Rh4Ge3Si (space group Pm) by r2SCAN → plasma frequency 3.47 eV, rms Fermi velocity ⟨v_F²⟩^(1/2) 3.88 ×10⁵ m/s, interconnect figure of merit ρλ 16.8 ×10⁻¹⁶ Ω m², min. plasma freq. 1.97 eV, largest principal value of ωp 4.92 eV, product of bulk resistivity and mean free path (ρ0λ) along the optimal axis 8.86 ×10⁻¹⁶ Ω m²
lithium oxide bromide antiperovskite by r2SCAN → formation energy -1.85 eV per atom
langasite-type La3Ga5SnO14 by r2SCAN → splitting of the top two valence bands 0.00 eV
Ba6ZnRu2O12 (space group C2/m) by r2SCAN → energy above the ground-state hull 0.0 meV per atom, cohesive energy of the solid 5.24 eV per atom, density ρ 6.49 g/cm³
HfO3 (space group Cmcm), +0.5% biaxial strain in the (010) plane by MS0 → E_onset (α = 10 μm⁻¹) 6.441 eV, optical reflectivity at a wavelength of 589 nm 11.49 %, index of refraction at 589 nm 2.026, imaginary part of the refractive index at 589 nm 0.000, index of refraction at 193 nm 2.659, imaginary part of the refractive index at 193 nm 0.147
Ta2NbWC2(11-20) surface (space group P3m1), 4.6 Å film by LDA → mean density of states in a window of roughly ±0.2 eV centred on EF 0.811 states/eV per atom
Ba2CaPd3Bi4 (space group P-4m2) by r2SCAN+rVV10 → main component Vzz of the EFG tensor at Ba 5.17 ×10²¹ V/m², EFG asymmetry (Ba) 0.09, Ba NQCC (absolute value) 29.5 MHz, highest nuclear quadrupole resonance frequency of barium 14.8 MHz, main component Vzz of the EFG tensor at Ca -0.12 ×10²¹ V/m², EFG asymmetry (Ca) 0.00
Pd2TiGe (space group I4/mmm) by r2SCAN → real part of the dielectric constant at a wavelength of 633 nm 6.7, ε2 at 633 nm 30